{"compound": "Li4SnS4", "space_group": "I-42m", "method": "r²SCAN", "net magnetic moment [μB per formula unit]": 0.00}
{"compound": "Cr2FeAl", "space_group": "Pmmm, no. 47", "method": "LDA (VWN)", "net magnetic moment [μB per formula unit]": 0.00}